Calculated properties

## Nb (Im-3m)
GFN1-xTB (tight binding) results
unit-cell volume: 38.10 Å³
number of atoms in the cell: 2

## La2Ni4GeSb3 (P4mm)
r²SCAN results
volume of the conventional unit cell: 195.0 Å³
number of atoms in the cell: 10